Computed values

Formula	Space group	Functional	Remark	M_tot per f.u. [μB]
PbTi2ZrO6	I-42m	r2SCAN	another spin order may be lower	2.02